| formula | symmetry | theory | m*_DOS,e (HSE06) [m_e] |
|---|---|---|---|
| LiNbO3-type ZnTiO3 | #161 | HSE06 with spin-orbit coupling where it matters, at 300 K | 9.82 |